crystal & symmetry & functional & result \\
\hline
orthorhombic MoFe$_2$P$_{12}$ & Pbcn, No. 60 & DFT-r2SCAN & electrons per atom (filled shells, Mo 4d) 5.5; band centre from the valence band top (filled shells, Mo 4d) -2.72 eV; electrons per atom (filled shells, Fe 3d) 7.1; band centre from the valence band top (filled shells, Fe 3d) -1.77 eV; electrons per atom (filled shells, P 3p) 3.4; band centre from the valence band top (filled shells, P 3p) -4.70 eV \\
Rb5AgAs2 & P63/mmc & r2SCAN+rVV10 & electrons per atom (filled shells, Rb 4p) 6.0; band centre from the valence band top (filled shells, Rb 4p) -12.38 eV; electrons per atom (filled shells, Ag 4d) 9.8; band centre from the valence band top (filled shells, Ag 4d) -4.19 eV; electrons per atom (filled shells, As 4s) 1.8; band centre from the valence band top (filled shells, As 4s) -9.17 eV \\
rhombohedral ZnHf(SO$_4$)$_3$ & R3c, No. 161 & DFT-r2SCAN & electrons per atom (filled shells, O 2p) 4.9; band centre from the valence band top (filled shells, O 2p) -3.07 eV \\
tetragonal Hf$_2$TaRu$_5$Si$_2$ & P4/mbm, No. 127 & DFT-r2SCAN & electrons per atom (filled shells, Hf 5d) 2.8; band centre from the Fermi level (filled shells, Hf 5d) -3.12 eV; electrons per atom (filled shells, Ta 5d) 3.7; band centre from the Fermi level (filled shells, Ta 5d) -3.38 eV; electrons per atom (filled shells, Ru 4d) 7.4; band centre from the Fermi level (filled shells, Ru 4d) -3.19 eV \\
PdCrSbO6 & P42nm & r2SCAN+U & electrons per atom (filled shells, Sb 5p) 1.0; band centre from the valence band top (filled shells, Sb 5p) -5.73 eV; electrons per atom (filled shells, O 2p) 5.0; band centre from the valence band top (filled shells, O 2p) -3.69 eV \\
monoclinic Ca$_4$MgGa & C2/c, No. 15 & DFT-r2SCAN & electrons per atom (filled shells, Ga 4s) 1.7; band centre from the Fermi level (filled shells, Ga 4s) -5.58 eV; electrons per atom (filled shells, Ga 4p) 3.4; band centre from the Fermi level (filled shells, Ga 4p) -1.15 eV \\
tetragonal Y$_2$PdIn$_8$ & P4/mmm, No. 123 & DFT-r2SCAN & electrons per atom (filled shells, In 5p) 2.0; band centre from the Fermi level (filled shells, In 5p) -3.30 eV \\
orthorhombic Eu$_3$Ga$_8$ & Immm, No. 71 & DFT-r2SCAN & electrons per atom (filled shells, Eu 5d) 1.6; band centre from the Fermi level (filled shells, Eu 5d) -2.82 eV; electrons per atom (filled shells, Eu 4f) 6.8; band centre from the Fermi level (filled shells, Eu 4f) -0.31 eV; electrons per atom (filled shells, Ga 4s) 1.0; band centre from the Fermi level (filled shells, Ga 4s) -6.69 eV \\
KCa2NpO6 & R3 & DFT-r2SCAN & electrons per atom (filled shells, O 2p) 4.8; band centre from the valence band top (filled shells, O 2p) -1.66 eV \\
Sr2CmRuO6 & P21/c & DFT-r2SCAN & electrons per atom (filled shells, O 2p) 5.0; band centre from the valence band top (filled shells, O 2p) -3.02 eV \\
cubic K$_4$Pa$_3$NbO$_{12}$ & Im$\bar{3}$m, No. 229 & DFT-r2SCAN & electrons per atom (filled shells, Nb 4d) 2.5; band centre from the valence band top (filled shells, Nb 4d) -2.85 eV; electrons per atom (filled shells, O 2p) 4.7; band centre from the valence band top (filled shells, O 2p) -1.78 eV \\
monoclinic Rb$_3$Ho$_2$TmO$_6$ & C2/m, No. 12 & DFT-r2SCAN & electrons per atom (filled shells, Rb 4p) 5.9; band centre from the valence band top (filled shells, Rb 4p) -10.02 eV; electrons per atom (filled shells, Ho 5d) 1.3; band centre from the valence band top (filled shells, Ho 5d) -1.66 eV; electrons per atom (filled shells, Tm 5d) 1.3; band centre from the valence band top (filled shells, Tm 5d) -1.64 eV \\
monoclinic KCuTiSe$_3$ & P2$_1$/m, No. 11 & DFT-r2SCAN & electrons per atom (filled shells, Se 4p) 4.8; band centre from the valence band top (filled shells, Se 4p) -3.16 eV \\
monoclinic Li$_3$Mn(PO$_4$)$_2$ & C2/c, No. 15 & r2SCAN+U & electrons per atom (filled shells, Mn 3d) 4.9; band centre from the valence band top (filled shells, Mn 3d) -3.53 eV; electrons per atom (filled shells, P 3p) 1.1; band centre from the valence band top (filled shells, P 3p) -5.57 eV; electrons per atom (filled shells, O 2p) 5.1; band centre from the valence band top (filled shells, O 2p) -3.28 eV \\
orthorhombic PtAs$_2$ (platinum diarsenide) & Pnnm, No. 58 & DFT-r2SCAN & electrons per atom (filled shells, Pt 5d) 8.7; band centre from the Fermi level (filled shells, Pt 5d) -4.51 eV; electrons per atom (filled shells, As 4s) 1.7; band centre from the Fermi level (filled shells, As 4s) -11.53 eV; electrons per atom (filled shells, As 4p) 3.4; band centre from the Fermi level (filled shells, As 4p) -4.04 eV \\
monoclinic Rb$_2$CeO$_3$ & C2/m, No. 12 & DFT-r2SCAN & electrons per atom (filled shells, Rb 4p) 5.9; band centre from the valence band top (filled shells, Rb 4p) -9.80 eV; electrons per atom (filled shells, Ce 5d) 1.5; band centre from the valence band top (filled shells, Ce 5d) -1.72 eV; electrons per atom (filled shells, Ce 4f) 0.9; band centre from the valence band top (filled shells, Ce 4f) -0.60 eV \\
Ca5LaGa6 & Cmmm & DFT-r2SCAN & electrons per atom (filled shells, La 5d) 2.4; band centre from the Fermi level (filled shells, La 5d) -2.17 eV; electrons per atom (filled shells, La 4f) 0.2; band centre from the Fermi level (filled shells, La 4f) -1.01 eV; electrons per atom (filled shells, Ga 4s) 1.5; band centre from the Fermi level (filled shells, Ga 4s) -5.87 eV \\
LiCoGeO4 & Imma & r2SCAN+U & electrons per atom (filled shells, O 2p) 5.0; band centre from the valence band top (filled shells, O 2p) -2.88 eV \\
orthorhombic Ti$_3$RhN & Cmcm, No. 63 & DFT-r2SCAN & electrons per atom (filled shells, Ti 3d) 2.7; band centre from the Fermi level (filled shells, Ti 3d) -2.16 eV; electrons per atom (filled shells, Rh 4d) 8.3; band centre from the Fermi level (filled shells, Rh 4d) -3.22 eV; electrons per atom (filled shells, N 2p) 4.2; band centre from the Fermi level (filled shells, N 2p) -5.33 eV \\
triclinic C$_{26}$H$_{36}$N$_2$O$_{12}$Zn$_3$ & P$\bar{1}$, No. 2 & r2SCAN+rVV10 & electrons per atom (filled shells, N 2p) 3.7; band centre from the valence band top (filled shells, N 2p) -4.46 eV; electrons per atom (filled shells, H 1s) 0.7; band centre from the valence band top (filled shells, H 1s) -4.62 eV; electrons per atom (filled shells, Zn 3d) 9.9; band centre from the valence band top (filled shells, Zn 3d) -4.12 eV \\
trigonal TlAgRhF$_6$ & P312, No. 149 & DFT-r2SCAN & electrons per atom (filled shells, Tl 6s) 1.9; band centre from the valence band top (filled shells, Tl 6s) -2.38 eV; electrons per atom (filled shells, Tl 6p) 0.3; band centre from the valence band top (filled shells, Tl 6p) -4.14 eV; electrons per atom (filled shells, Ag 4d) 9.8; band centre from the valence band top (filled shells, Ag 4d) -1.20 eV \\
monoclinic C$_{14}$H$_{12}$ClCuN$_2$O$_4$ & C2/c, No. 15 & r2SCAN+rVV10 & electrons per atom (filled shells, C 2p) 2.4; band centre from the valence band top (filled shells, C 2p) -6.38 eV; electrons per atom (filled shells, O 2p) 4.3; band centre from the valence band top (filled shells, O 2p) -5.50 eV; electrons per atom (filled shells, Cl 3p) 5.7; band centre from the valence band top (filled shells, Cl 3p) -2.33 eV \\
tetragonal Ca$_3$Mn$_2$CmO$_8$ & P4mm, No. 99 & r2SCAN+U & electrons per atom (filled shells, Mn 3d) 4.9; band centre from the Fermi level (filled shells, Mn 3d) -5.03 eV; electrons per atom (filled shells, Cm 6d) 1.2; band centre from the Fermi level (filled shells, Cm 6d) -4.66 eV; electrons per atom (filled shells, Cm 5f) 7.1; band centre from the Fermi level (filled shells, Cm 5f) -2.85 eV \\
orthorhombic Sr$_3$Pt$_2$Zn$_9$ & Immm, No. 71 & DFT-r2SCAN & electrons per atom (filled shells, Pt 5d) 9.4; band centre from the Fermi level (filled shells, Pt 5d) -3.16 eV; electrons per atom (filled shells, Zn 3d) 10; band centre from the Fermi level (filled shells, Zn 3d) -7.43 eV \\
Sc2MgPd9 & P4/mmm & DFT-r2SCAN & electrons per atom (filled shells, Sc 3d) 1.7; band centre from the Fermi level (filled shells, Sc 3d) -2.59 eV; electrons per atom (filled shells, Pd 4d) 9.4; band centre from the Fermi level (filled shells, Pd 4d) -2.65 eV \\
triclinic Ni$_7$Rh$_2$Pd & P$\bar{1}$, No. 2 & DFT-r2SCAN & electrons per atom (filled shells, Ni 3d) 8.8; band centre from the Fermi level (filled shells, Ni 3d) -2.27 eV; electrons per atom (filled shells, Rh 4d) 8.3; band centre from the Fermi level (filled shells, Rh 4d) -3.09 eV; electrons per atom (filled shells, Pd 4d) 9.3; band centre from the Fermi level (filled shells, Pd 4d) -3.73 eV \\
monoclinic Rb$_2$SrCl$_6$ & C2/m, No. 12 & r2SCAN+rVV10 & electrons per atom (filled shells, Rb 4p) 6.0; band centre from the valence band top (filled shells, Rb 4p) -8.46 eV; electrons per atom (filled shells, Cl 3p) 5.5; band centre from the valence band top (filled shells, Cl 3p) -1.22 eV \\
orthorhombic Rb$_2$MgSiS$_4$ & Fddd, No. 70 & r2SCAN+rVV10 & electrons per atom (filled shells, Rb 4p) 6.0; band centre from the valence band top (filled shells, Rb 4p) -10.47 eV; electrons per atom (filled shells, Si 3p) 2.3; electrons per atom (filled shells, S 3p) 5.0; band centre from the valence band top (filled shells, S 3p) -1.81 eV \\
monoclinic CaAuInAl & C2/m, No. 12 & DFT-r2SCAN & electrons per atom (filled shells, Au 5d) 9.6; band centre from the Fermi level (filled shells, Au 5d) -5.44 eV; electrons per atom (filled shells, In 5s) 1.3; band centre from the Fermi level (filled shells, In 5s) -5.81 eV; electrons per atom (filled shells, In 5p) 2.5; band centre from the Fermi level (filled shells, In 5p) -2.91 eV \\
MnFe3V2(PO4)6 & P1 & r2SCAN+U & electrons per atom (filled shells, P 3p) 1.0; band centre from the valence band top (filled shells, P 3p) -5.87 eV; electrons per atom (filled shells, O 2p) 5.1; band centre from the valence band top (filled shells, O 2p) -3.66 eV \\
hexagonal NbCu$_2$ & P6/mmm, No. 191 & DFT-r2SCAN & electrons per atom (filled shells, Nb 4d) 4.6; band centre from the Fermi level (filled shells, Nb 4d) -2.70 eV; electrons per atom (filled shells, Cu 3d) 9.7; band centre from the Fermi level (filled shells, Cu 3d) -3.67 eV \\
Zr2NiSb & P21/m & DFT-r2SCAN & electrons per atom (filled shells, Sb 5p) 3.7; band centre from the Fermi level (filled shells, Sb 5p) -3.73 eV \\